First-principles data

| Compound | Symmetry | Theory | Result |
|---|---|---|---|
| Ba2 Ge1 O4 | Ama2, #40 | r²SCAN | calculated smallest direct gap 4.307 eV |
| Al1 Dy3 Ni1 S7 | P6₃, #173 | r²SCAN | electron density of states mass 6.4 m_e; effective density of conduction states at 300 K 4.1e+20 per cm³; distance to the next conduction band of its spin 0.00 eV; hole mass 2.3 m_e; hole density of states mass 6.2 m_e; effective density of valence states at 300 K 3.9e+20 per cm³ |